Computed values

Q: What does MACE-MPA-0 (machine-learned potential) give for In7P3As3Sb [Imm2] ([100]–[001] shear strain: +3.38%)?
A: The E(ε) − E(0) is 3.242 meV atom⁻¹ and the tangential stress is 1.057 GPa.

Q: What does PET-OMAD-S (machine-learned potential) give for PdSn4 [Ccce] (ε_biax = +3% in the (001) plane, all other strains zero)?
A: The E(ε) − E(0) is 17.00 meV atom⁻¹ and the average in-plane normal stress (+ tensile, − compressive) is 3.568 GPa.

Q: What does LDA give for Zr3SeS5 [R3] (ε_biax = +1% in the (0001) plane, all other strains zero)?
A: The E(ε) − E(0) is 2.293 meV atom⁻¹ and the average in-plane normal stress (+ tensile, − compressive) is 1.671 GPa.

Task: estimate the TPSSh result for CaSb [P63/mmc] (under biaxial strain of +4.5% in the (0001) plane) (remark: doubtful).
Answer: E(ε) − E(0) 29.75 meV atom⁻¹